Simulation summary

Task: estimate the r²SCAN result for ZrGa2 in Cmmm.
Answer: heat of formation -0.62 eV/atom

Q: What does r²SCAN give for rock-salt yttrium mononitride in Fm-3m, No. 225?
A: The heat of formation is -1.96 eV/atom.
When it is measured, the formation enthalpy is -71 kcal/mol, or -1.54 eV/atom (298 K).

Q: What does MACE-MPA-0 (machine-learned potential) give for Ti3Te2Se in C2/m, No. 12 (remark: doubtful: it includes the strain energy of another functional's geometry)?
A: The heat of formation is -0.79 eV/atom.

Task: estimate the PET-OMat-S (machine-learned potential) result for Ti4NbMo5 in P4/mmm.
Answer: heat of formation -0.04 eV/atom

Q: What does PBEsol give for SrPbLa2CoTe2O12 in R3, No. 146?
A: The heat of formation is -1.99 eV/atom.

Q: What does r2SCAN+rVV10 give for Ag3Au2Br8 in P-1?
A: The heat of formation is -0.28 eV/atom.

Q: What does r2SCAN+rVV10 give for W2TiMoS8 in P3m1?
A: The heat of formation is -1.11 eV/atom.

Q: What does rev-vdW-DF2 give for a 2D form of TaSnS4 in C2/m, No. 12 (number of layers: 1)?
A: The heat of formation is -0.73 eV/atom.

Q: What does r²SCAN give for Y2PdPt3In2 in P3m1, No. 156?
A: The heat of formation is -1.03 eV/atom.

Task: estimate the SevenNet-0 (machine-learned potential) result for Sc2Sn3N4 in P-3m1, No. 164.
Answer: heat of formation -0.58 eV/atom

Task: estimate the r²SCAN result for CaAu2F8 in I422, No. 97.
Answer: heat of formation -2.06 eV/atom

Task: estimate the LDA result for In2CoSn in P63/mmc (remark: doubtful: it includes the strain energy of another functional's geometry).
Answer: heat of formation 0.21 eV/atom

Q: What does HSE06 give for LuAl3C3 in R-3, No. 148?
A: The heat of formation is -0.27 eV/atom.

Task: estimate the r²SCAN result for Y2PdGe in Amm2, No. 38.
Answer: heat of formation -0.97 eV/atom

Q: What does r2SCAN+rVV10 give for YCu2Sb2O4S2 in I4/mmm, No. 139?
A: The heat of formation is -1.59 eV/atom.

Task: estimate the r2SCAN+U result for La2ZnNiO6 in C2/m, No. 12.
Answer: heat of formation -2.55 eV/atom

Task: estimate the r2SCAN+rVV10 result for K2MgI2Br2 in C2/m, No. 12.
Answer: heat of formation -1.64 eV/atom

Q: What does r2SCAN+rVV10 give for CuS2O5 in C2/c, No. 15?
A: The heat of formation is -1.05 eV/atom.

Q: What does r2SCAN+U give for Sr4CuFe3O12 in P4/mmm, No. 123?
A: The heat of formation is -2.05 eV/atom.

Task: estimate the revPBE+D3 result for orthorhombic copper metagermanate in Pmma, No. 51.
Answer: heat of formation -1.05 eV/atom

Q: What does r²SCAN give for CsSb(AsO4)2 in P-3?
A: The heat of formation is -1.54 eV/atom.

Task: estimate the r²SCAN result for BaRh2(P2O7)2 in P-1, No. 2.
Answer: heat of formation -2.17 eV/atom

Q: What does r²SCAN give for wurtzite magnesium sulphide in P63mc, No. 186?
A: The heat of formation is -1.66 eV/atom.
When MgS (Fm-3m) is measured, the formation enthalpy is -346 kJ/mol (298.15 K).

Q: What does r²SCAN give for ZnGeO2 in Pca21, No. 29?
A: The heat of formation is -1.49 eV/atom.